First-principles data

r²SCAN gives rhombohedral MgIn₂GeO₆ in R3, #146 a highest polar LO phonon frequency of 679 1/cm.

rev-vdW-DF2 gives a sheet of InGaSSe2 (two layers, parallel, Se over In) (remark: doubtful: the k-mesh, or the interpolation on it, may be too coarse) an E_vac − EF of 4.36 eV.

r²SCAN+U gives monoclinic V₂F₇ in C2/c, #15 a bulk modulus K of 27 GPa.

r²SCAN predicts that trigonal BaCdCu₂P₂ in P3̄m1, #164 (remark: without LO-TO splitting) has a highest optical phonon frequency at Γ of 245 1/cm.

r²SCAN + SOC gives mobile holes (h⁺) in rhombohedral LaAg₃Se₃ in R3̄, #148 a S (300 K, doping 1e+18 cm⁻³) of 427 uV/K, a S (300 K, doping 1e+19 cm⁻³) of 242 uV/K, a S (300 K, doping 1e+20 cm⁻³) of 124 uV/K and a S (300 K, doping 1e+21 cm⁻³) of 69 uV/K.

r²SCAN gives orthorhombic Rb₂BaIrO₅ in Immm, #71 an electron band mass of 2.60 m₀.

r²SCAN predicts that Al₃Sb on top of amorphous Al₂O₃ (remark: a learned potential made the glass) has a work function Φ of the detached electrode of 4.290 eV and a work per unit area to separate the interface without relaxation of 1.536 J/m^2.

HSE06+D3 predicts that MnGeP2 in I-42d (remark: D3 may have made this false) has a calculated energy gap of 1.92 eV.

r²SCAN with HSE06 band edges gives interstitial W (Wᵢ) in BaWO₄-II a number of unpaired electrons in the -1 charge state of 1.

r²SCAN+U gives orthorhombic V₃OF₇ in C222₁, #20 an elastic stiffness constant C44 of 60.9 GPa, an elastic stiffness constant C55 of 25.4 GPa and an elastic stiffness constant C66 of 19.0 GPa.

PBEsol + SOC predicts that hexagonal Ba₅Ga₅Sn in P6̄m2, #187 has a λep of 0.49, a Σλ_ν/λ for the three lowest phonon branches (ν = 1–3) of 23 %, a superconducting transition temperature of 0.51 K, a superconducting critical temperature Tc (anisotropic calculation) of 0.56 K, a Tc (McMillan) of 0.59 K and a Tc (Allen-Dynes) of 0.60 K.

r²SCAN+rVV10 shifted to the HSE06 gap gives monoclinic Hg₂SBrCl in C2/m, #12 a n(0) of 2.24, a high-frequency dielectric constant of 5.02, a real part of the complex refractive index at 589 nm of 2.39, a birefringence Δn at long wavelengths of 0.241, a birefringence at 589 nm of 0.312 and a νd of 9.6.

r²SCAN predicts that tetragonal ScCo₂RhB in P4/mmm, #123 (remark: metallic, and in good metals electrons carry most of the heat) has a B/G ratio of 1.92, a speed of sound (longitudinal) of 6.28 km/s, a speed of sound (transverse waves) of 3.48 km/s, an average speed of sound of 3.88 km/s, a θD of 500 K and a theoretical minimum κL of 1.4 W/m-K.

r²SCAN gives cubic PdSbTe in P2₁3, #198 a Fermi-level DOS including spin-orbit effects of 0.45 per eV per atom.

r²SCAN+rVV10 predicts that hexagonal RbKNaBi in P6₃mc, #186 has an electron density-of-states effective mass of 0.10 m₀, an effective conduction band density of states (300 K) of 8.4e+17 cm^-3, a ΔE to next CB of 1.68 eV, a hole effective mass mh* of 1.8 m₀, a valence-band density-of-states effective mass of 3.0 m₀ and a hole effective density of states (Nv) at room temperature of 1.3e+20 cm^-3.

HSE gives K2CoPt2S4 in C2/m a cell volume per atom of 23.8 Å3/atom.

r²SCAN predicts that orthorhombic Ca₃Pt₂Ga₃ in Cmcm, #63 has a Fermi-level DOS including spin-orbit effects of 0.54 per eV per atom.

GGA-PBEsol predicts that rhombohedral CaLaIr₃Rh in R3̄m, #166 has a calculated energy gap of 0.00 eV.

r²SCAN+rVV10 gives cubic Ho₄Sb₃ in I4̄3d, #220 an optical absorption per unit volume of a small spherical particle in water between 400 and 700 nm of 15 μm²/μm³ and an optical absorption per unit volume of a small spherical particle in water between 700 and 1350 nm of 9.2 μm²/μm³.

r²SCAN + SOC gives mobile holes (h⁺) in hexagonal ZnO in P6₃mc, #186 (remark: The undoped crystal's own electrons and holes change the coefficient by 10 μV/K or more up to 10¹⁸ per cm³ at 900 K, and the second set's often at heavier doping and lower temperature too. Those values hang on the gap, and on giving electrons and holes the same relaxation time. r2SCAN usually makes a gap too narrow) a S (300 K, doping 1e+18 cm⁻³) of 635 uV/K, a S (300 K, doping 1e+19 cm⁻³) of 438 uV/K, a S (300 K, doping 1e+20 cm⁻³) of 250 uV/K and a S (300 K, doping 1e+21 cm⁻³) of 98 uV/K.

r²SCAN gives the (100) surface of ZrRuRhAl in F-43m (ending in half a plane of RuRh over ZrAl) a surface energy σ of 2.51 J/m^2.

r²SCAN shifted to the HSE06 gap predicts that orthorhombic Li₂PtS₂ in Immm, #71 has a n(0) of 2.58, a high-frequency dielectric constant of 6.67, a real part of the complex refractive index at 589 nm of 2.81, a birefringence Δn at long wavelengths of 0.640, a birefringence at 589 nm of 0.776 and a photon energy at which the direct absorption coefficient reaches 1 μm⁻¹ of 2.72 eV.

r²SCAN predicts that monoclinic ZrB₁₂H₁₂ in C2/c, #15 has a mh* (∥ b) of 0.92 m₀ and an a-axis hole effective mass of 1.4 m₀.

HSE gives monoclinic VSnTeS₂Se in Cm, #8 (keeping the NbSnTeS₂Se lattice) a density of states within about 0.4 eV of the Fermi energy of 0.266 states/eV per atom, a spin polarization near the Fermi level of 14.61 % and a maximum local spin moment of 1.578 μ_B.